* SrCa2SbN (space group P4/mmm), at 600 K: r²SCAN median mean free path of heat-carrying phonons 3.3 nm, median heat-carrier speed 2.7 km/s, median phonon lifetime (heat-carrying modes) 1.9 ps